{"compound": "BaLaFeHfO6", "space_group": "I-4", "method": "vdW-DF2", "remark": "not the ground state", "max. atomic spin moment ms [μB]": 3.945}
{"compound": "Pt6ZnGa intermetallic", "space_group": "P4/mmm", "method": "DFT-r2SCAN", "ratio of absorption cross-section to particle volume for a small sphere suspended in water at wavelengths of 400 to 700 nm [μm²/μm³]": 11, "ratio of absorption cross-section to particle volume for a small sphere suspended in water at wavelengths of 700 to 1350 nm [μm²/μm³]": 4.8}